Calculated properties

formula, space group, case, functional, remark, result
V2GaC MAX phase, -, -, DFT (r2SCAN), -, wavenumber of the lowest-lying optical phonon at the Brillouin zone centre (negative if imaginary) 99.46 1/cm
SrSn3, P4mm, -, DFT (r2SCAN), -, DOS at the Fermi level (SOC included) 0.23 per eV per atom
Hg3SbI3, Pm, -, mTASK, -, calculated energy gap 0.8 eV
Cd2SeS, P3m1, F_Se center, r2SCAN+rVV10 with HSE06 band edges, -, trap level E_t − E_v (1+/1-) 1.58 eV; trap depth E_c − E_t (1+/1-) 0.15 eV
Sr2TaN3, C2/c, "vanadium incorporated on the Ta sublattice, in the growth environment that most promotes this defect", r2SCAN with HSE06 band edges, further charges may be stable, formation energy with the Fermi level at midgap 0.24 eV
Sr4Mg2BiAsSb2, Pm, -, HSE12s, -, calculated smallest direct gap 1.119 eV
Sc6MnCo2, Immm, -, DFT (r2SCAN), -, magnetization M 0.0 μB per atom
vanadium(II) oxide (VO), P-62m, -, r2SCAN+SOC, -, density of states N(E) averaged over approximately E_F ± 0.2 eV 0.765 states/eV per atom; largest local magnetic moment (spin contribution) 1.223 μ_B; maximum on-site orbital magnetic moment (absolute value) 0.034 μ_B
SbSeF, P3m1, -, r2SCAN+rVV10, -, average atomic basin volume of antimony from Bader analysis 20.4 Å^3; average atomic basin volume of selenium from Bader analysis 29.9 Å^3; average atomic basin volume of fluorine from Bader analysis 13.2 Å^3
Y2ScNi9, R-3m, -, DFT (r2SCAN), -, Y local moment -0.05 μ_B; Sc local moment -0.10 μ_B
CdHg3Zn2Te6, P3m1, -, PBEsol+D3(BJ), doubtful: it includes the strain energy of another functional's geometry, E_form -0.2 eV atom⁻¹
Y3ScO6, R-3, electrons, HSE06 + spin-orbit coupling, -, Seebeck coefficient S at T = 900 K and doping concentration 1e+18 cm⁻³ -587 μV/K; Seebeck coefficient S at T = 900 K and doping concentration 1e+19 cm⁻³ -391 μV/K; Seebeck coefficient S at T = 900 K and doping concentration 1e+20 cm⁻³ -212 μV/K; Seebeck coefficient S at T = 900 K and doping concentration 1e+21 cm⁻³ -115 μV/K